First-principles data

* amorphous Hf0.3333O0.6667, Hf-site Ce (Ce_Hf), mean value for the sites sampled: HSE06 (remark: this method failed its lab check; a learned potential made the glass; the carrier often lies away from the defect) transition level ε(0/+) measured from the VBM 0.88 eV, transition level ε(0/+) measured down from the CBM 4.74 eV
* LaInO3(110) on top of GdScO3(110), coincidence cell 4: r2SCAN+rVV10 with HSE06 band edges (remark: 4f levels left out) valence band lineup (LaInO3 measured from GdScO3) 0.168 eV, conduction band lineup (LaInO3 measured from GdScO3) -1.77 eV